Simulation summary

compound  space group  functional  result
TaNb₂N₃  P-3m1, no. 164  DFT (PBE)  volume of the conventional unit cell 64.80 Å³; number of formula units Z 1
La₃Co₂Si₂N₃  I4/mmm, no. 139  DFT (r2SCAN)  volume of the conventional unit cell (Z = 2) 316.0 Å³; volume per atom 15.80 Å³
SrMgO₂  P4/mmm, no. 123  AM05  volume of the conventional unit cell 55.50 Å³; number of formula units Z 1; volume per atom 13.87 Å³
GeSb2Se2Te2  Imm2  MACE-MPA-0 (machine-learned potential)  volume of the conventional unit cell (Z = 2) 427.2 Å³
Ba₂CaAu₃Sn₄  P-4m2, no. 115  DFT (r2SCAN)  volume of the conventional unit cell (Z = 1) 281.9 Å³
MgAg₂GeSe₄  I-42m, no. 121  DFT (r2SCAN)  volume of the conventional unit cell (16 atoms) 414.3 Å³
Cu2ZnGeO4  P2/c  DFT (r2SCAN)  volume of the conventional unit cell (16 atoms) 176.5 Å³
CaHfCu2  P4/mmm  DFT (PBEsol)  volume of the conventional unit cell 74.91 Å³; number of formula units Z 1
Mg3MoN4  C2/m  hybrid DFT (HSE06)  volume of the conventional unit cell 389.6 Å³; number of formula units Z 4
Al₅As₃Se₃  Pmm2, no. 25  rMS-RPBEl  volume of the conventional unit cell (11 atoms) 274.3 Å³
SrZrO₃ (strontium zirconium oxide)  R3c, no. 161  MS-B86bl  volume of the conventional unit cell (hexagonal axes, Z = 6) 428.0 Å³; volume per atom 14.27 Å³
Ge₂SSe  R-3m, no. 166  DFT (PBE)  volume of the conventional unit cell (hexagonal axes) 255.2 Å³; number of formula units Z 3
MnCo₂Ir₂ZnGa₂  P4mm, no. 99  MACE-MPA-0 (machine-learned potential)  volume of the conventional unit cell (Z = 1) 104.2 Å³
WTa₃  P4/mmm, no. 123  DFT (PBEsol)  volume of the conventional unit cell (Z = 1) 68.27 Å³
LiScPb2O6  R3  N12-SX  volume of the conventional unit cell (hexagonal axes, Z = 3) 376.1 Å³; volume per atom 12.54 Å³
BeF₂ (beryllium fluoride)  I4/mcm, no. 140  r2SCAN+rVV10  volume of the conventional unit cell (12 atoms) 130.4 Å³